Simulation summary

CaCu5-type Cu<sub>5</sub>Y was studied in r2SCAN, where its constant-volume heat capacity (Cv, 50 K) equals 45.0 J/(mol K), its constant-volume heat capacity (Cv, 100 K) equals 99.6 J/(mol K), its constant-volume heat capacity (Cv, 200 K) equals 133.8 J/(mol K), its constant-volume heat capacity (Cv, 298 K) equals 142.2 J/(mol K), its constant-volume heat capacity (Cv, 600 K) equals 147.6 J/(mol K) and its constant-volume heat capacity (Cv, 1000 K) equals 148.8 J/(mol K).
Sc4Hf4Zr (C2/m) was studied in r2SCAN, where its E<sub>hull</sub> equals 46 meV/atom, its atomization energy per atom equals 5.21 eV per atom, its DOS at E<sub>F</sub> equals 0.94 per eV per atom, its γ<sub>bare</sub> equals 19.89 mJ/(mol K²), its mass per unit volume equals 7.79 g/cm^3 and its DFT+SOC formation energy equals 0.036 eV per atom.
Within r²SCAN+U, CaCo<sub>2</sub>Cu<sub>4</sub>O<sub>14</sub>Sr<sub>4</sub>Y (C2/m) is found to have an E<sub>hull</sub> of 21 meV/atom, a DOS at E<sub>F</sub> of 0.23 per eV per atom, a γ<sub>bare</sub> of 14.3 mJ/(mol K²) and a mass per unit volume of 5.32 g/cm^3.
Within r²SCAN+rVV10, melt-quenched amorphous Si<sub>0.73</sub>Al<sub>0.27</sub>O<sub>1.33</sub>N<sub>0.35</sub> (remark: a learned potential made the glass) is found to have a vibrational entropy (300 K) of 1.55 k_B per atom and a zero-point energy of 103 meV/atom.
Within r2SCAN, Ba3Pd3Al (Cmcm) is found to have an E<sub>hull</sub> of 52 meV/atom, an atomization energy per atom of 3.72 eV per atom, a DOS at E<sub>F</sub> of 0.61 per eV per atom, a γ<sub>bare</sub> of 10.08 mJ/(mol K²) and a mass per unit volume of 6.35 g/cm^3.
Te<sub>4</sub>Ti<sub>3</sub> (R-3m) was studied in PBEsol+DMFT, where its Sommerfeld coefficient γ equals 52.570 mJ/(mol K²).
AlBa<sub>2</sub>Cu (Amm2) was studied in r2SCAN, where its E<sub>hull</sub> equals 80 meV/atom, its atomization energy per atom equals 2.99 eV per atom, its DOS at E<sub>F</sub> equals 0.69 per eV per atom, its γ<sub>bare</sub> equals 6.52 mJ/(mol K²) and its mass per unit volume equals 4.41 g/cm^3.
Within r²SCAN+rVV10, BiNO<sub>4</sub> (Pcca) is found to have an entropy of lattice vibrations at 50 K of 17.4 J/(mol K), an entropy of lattice vibrations at 100 K of 48.0 J/(mol K), an entropy of lattice vibrations at 200 K of 98.4 J/(mol K), an entropy of lattice vibrations at 298 K of 136.2 J/(mol K), an entropy of lattice vibrations at 600 K of 217.8 J/(mol K) and an entropy of lattice vibrations at 1000 K of 286.8 J/(mol K).
Within r2SCAN, Au<sub>3</sub>Ga<sub>8</sub>Tb<sub>3</sub> (Immm) (remark: 4f levels left out) is found to have an E<sub>hull</sub> of 39 meV/atom, a DOS at E<sub>F</sub> of 0.23 per eV per atom, a γ<sub>bare</sub> of 7.6 mJ/(mol K²), a mass per unit volume of 10.32 g/cm^3 and a DFT+SOC formation energy of -0.618 eV per atom.
Co<sub>4</sub>Mg<sub>6</sub>ScY<sub>3</sub> (Cm) was studied in PBEsol+DMFT, where its Sommerfeld coefficient γ equals 34.75 mJ/(mol K²).
AlIn<sub>2</sub>Ir<sub>2</sub>NiTi<sub>3</sub> (Amm2) was studied in r2SCAN, where its E<sub>hull</sub> equals 31 meV/atom, its atomization energy per atom equals 5.26 eV per atom, its DOS at E<sub>F</sub> equals 0.20 per eV per atom, its γ<sub>bare</sub> equals 4.14 mJ/(mol K²), its mass per unit volume equals 9.79 g/cm^3 and its DFT+SOC formation energy equals -0.664 eV per atom.
Rh3Al5 (Fmm2) was studied in PBEsol+DMFT, where its Sommerfeld coefficient γ equals 7.344 mJ/(mol K²).
Within r2SCAN, Pd<sub>14</sub>SnV (P4/mmm) is found to have an E<sub>hull</sub> of 31 meV/atom, an atomization energy per atom of 4.28 eV per atom, a DOS at E<sub>F</sub> of 1.05 per eV per atom, a γ<sub>bare</sub> of 39.5 mJ/(mol K²), a mass per unit volume of 11.42 g/cm^3 and a DFT+SOC formation energy of -0.200 eV per atom.
Al<sub>2</sub>CuZr (P4/mmm) was studied in r2SCAN, where its E<sub>hull</sub> equals 77 meV/atom, its atomization energy per atom equals 4.64 eV per atom, its DOS at E<sub>F</sub> equals 0.36 per eV per atom, its γ<sub>bare</sub> equals 3.36 mJ/(mol K²) and its mass per unit volume equals 5.34 g/cm^3.
NiPdNbTe3 (P21/m) was studied in r²SCAN+rVV10, where its E<sub>hull</sub> equals 30 meV/atom, its atomization energy per atom equals 4.37 eV per atom, its DOS at E<sub>F</sub> equals 0.44 per eV per atom, its γ<sub>bare</sub> equals 6.30 mJ/(mol K²), its mass per unit volume equals 7.48 g/cm^3 and its DFT+SOC formation energy equals -0.424 eV per atom.
Au<sub>3</sub>Ge<sub>4</sub>SnSr<sub>2</sub> (P-4m2) was studied in r2SCAN, where its E<sub>hull</sub> equals 60 meV/atom, its atomization energy per atom equals 3.71 eV per atom, its DOS at E<sub>F</sub> equals 0.31 per eV per atom, its γ<sub>bare</sub> equals 7.2 mJ/(mol K²), its mass per unit volume equals 8.68 g/cm^3 and its DFT+SOC formation energy equals -0.460 eV per atom.